Calculated properties

C14H26N2O10 (space group P1, no. 1) | r2SCAN+rVV10 | electron effective mass: 37.00 m_0